Computed values

## Zr3S4Se2 (space group Cm)
MN12-SX results
computed E_gap: 1.65 eV

## V2Ba3S7 (space group P6_3)
r²SCAN+rVV10 results
effective density of states at the valence band edge at 300 K: 2.1e+20 per cm³
splitting between the top valence band and the next same-spin band: 0.00 eV
ΔE to VB top of opposite spin: 0.76 eV

## RhTa (space group P4/mmm)
r2SCAN results
magnetization M: 0.00 Bohr magnetons per atom

## rock-salt YP (space group Fm-3m)
HSE06+SOC results
ratio of electrical conductivity to relaxation time at 300 K without doping: 38 ×10¹⁸ per Ω m s
ratio of electrical conductivity to relaxation time at 600 K without doping: 41 ×10¹⁸ per Ω m s
ratio of electrical conductivity to relaxation time at 900 K without doping: 45 ×10¹⁸ per Ω m s

## Ag6SiF12(10-11) surface (space group R-3), outermost layer F, subsurface Ag, F and Ag
r2SCAN results
γ_surf: 0.34 J m⁻²

## SnRhLu (space group P-62m)
r2SCAN results
C_abs/V of a small sphere in water (400–700 nm): 12 μm²/μm³
C_abs/V of a small sphere in water (700–1350 nm): 6.4 μm²/μm³

## C4H8MgN2O8S (space group P-1)
r²SCAN+rVV10 results
hole effective mass mh* at 7° to the [110] axis: 5.0 m_e
hole effective mass mh* at 8° to the [1−10] axis: 18 m_e

## Sn2GeSi5 (space group P-42m)
HISS results
wavenumber of the lowest-lying optical phonon at the Brillouin zone centre (negative if imaginary): 85.39 cm^-1

## ZnBaO2 (space group P3_121), -2% uniaxial strain along [1-100]
PBEsol results
wavenumber of the lowest-lying optical phonon at the Brillouin zone centre (negative if imaginary): 68.52 cm^-1

## α-Al2O3 (space group R-3c), V(O)–V(O) center
r2SCAN results
transition level ε(+4/+2) measured from the VBM: 2.13 eV
transition level ε(+2/+1) measured from the VBM: 2.88 eV
transition level ε(+1/0) measured from the VBM: 3.57 eV
transition level ε(0/-1) measured from the VBM: 6.32 eV
transition level ε(-1/-2) measured from the VBM: 6.83 eV

## CaMg3Si4O12 (space group C2)
r2SCAN results
n for E ∥ (θ = 72° from z, φ = 180° from x): 1.658
refractive index for light polarized along the b axis: 1.664
n for E ∥ (θ = 18° from z, φ = 0° from x): 1.683

## polar orthorhombic ZrO2, Mo(Zr), in the growth that favours it most
r²SCAN with HSE06 band edges results
energy of formation for net charge -4 with the electron chemical potential at the VBM: 20.01 eV

## AlPtSr (space group P2_13)
r2SCAN results
ΔEf: -0.94 eV per atom

## Al4BeMgAgLi3Se2S8 (space group P1)
r²SCANh results
computed direct band gap: 4.27 eV
computed SOC-corrected band gap: 4.26 eV
density: 2.79 g/cm3
formation energy ΔEcp relative to the most competing phases: 36 meV atom⁻¹

## RhMoZrHf (space group P4mm)
r2SCAN results
electron occupation of the 4d subshell per rhodium atom: 8.3
barycentre of the filled part of the Rh 4d band referenced to the Fermi energy: -2.89 eV

## GaTa2C MAX phase (space group P6_3/mmc)
HSE06 results
average DOS within approximately ±0.2 eV of the Fermi level: 0.291 states/eV per atom

## CuKS (space group Cmcm)
HSE03 results
computed E_gap: 2.79 eV

## BaSb (space group P-6m2)
HSE06 results
computed direct band gap: 1.45 eV
computed SOC-corrected band gap: 0.45 eV
computed direct band gap with SOC: 1.27 eV

## Ge4SnSe3Te2 (space group R3m)
r2SCAN results
wavenumber of the lowest-lying optical phonon at the Brillouin zone centre (negative if imaginary): 32.98 cm^-1

## AlZnAg2Ba (space group Imm2)
r2SCAN results
ε2 at 3 eV excluding the intraband (Drude) term: 4.9
ε2 at 5 eV excluding the intraband (Drude) term: 4.8

## C9H13N3O5 (space group P2_1)
HSE06 results
computed direct band gap: 5.69 eV
computed SOC-corrected band gap: 5.69 eV

## ZnRu4Ti3 (space group R-3m)
r2SCAN results
g(EF): 0.59 per eV per atom

## Al9Ir2Y (space group I4_1/amd)
r2SCAN results
mean imaginary part of the interband dielectric function from 800 to 2500 nm: 47

## alpha-Mg2P2O7 (space group P2_1/c)
r2SCAN results
ΔEf: -2.77 eV per atom

## CaCrO(PO4) (space group C2/c), at 600 K
r²SCAN+U results
third-order anharmonic force in classically sampled thermal configurations as a percent of the harmonic force: 19
percent of heat-carrying phonon scattering due to four-phonon processes: 26
percentage of lattice thermal conductivity from wave-like tunnelling: 33

## YH2Br (space group R-3m)
r²SCAN+rVV10 results
DOS effective mass md* of the conduction band: 2.7 m_e
effective density of states at the conduction band edge at 300 K: 1.1e+20 per cm³
energy of the next conduction band above the lowest one: 0.35 eV
hole effective mass: 0.29 m_e
hole DOS mass mdh: 0.70 m_e
effective density of states at the valence band edge at 300 K: 1.5e+19 per cm³

## Mg2ZnN2 (space group C2/m)
SevenNet-l3i5 (machine-learned potential) results
wavenumber of the lowest-lying optical phonon at the Brillouin zone centre (negative if imaginary): 96.37 cm^-1

## Pt6Ca2Ge3 (space group P-62m)
r2SCAN results
reflectance trough wavelength: 580 nm
reflectance at the dip: 46 %

## ScCa2SbO6 (space group P2_1/c), Fe(Sc), in the growth that favours it most
r²SCAN with HSE06 band edges results
remark: further charges may be stable
energy of formation for net charge +2 with the electron chemical potential at the VBM: -2.39 eV
energy of formation for net charge -1 with the electron chemical potential at the VBM: 3.98 eV
energy of formation for net charge -2 with the electron chemical potential at the VBM: 9.56 eV
energy of formation for net charge -3 with the electron chemical potential at the VBM: 14.46 eV

## PtSn2VS8 (space group P2/m), -3.6% uniaxial strain along [100]
rev-vdW-DF2 results
average DOS within approximately ±0.4 eV of the Fermi level: 0.313 states/eV per atom
spin polarisation in the vicinity of the Fermi level: 57.37 %
largest single-site spin moment (m_max): 1.077 μ_B
E_strain: 9.605 meV atom⁻¹
uniaxial stress (tension positive): -4.143 GPa

## CoCuF4 (space group I4/mcm)
r²SCAN+U results
depth of the opposite-spin VBM below the overall VBM: 0.03 eV
conduction band edge splitting ΔEc between spin channels: 2.46 eV

## V2TiSi6 (space group C222)
r2SCAN results
average atomic basin volume of titanium from Bader analysis: 9.2 Å3
average atomic basin volume of vanadium from Bader analysis: 9.9 Å3
average atomic basin volume of silicon from Bader analysis: 14.6 Å3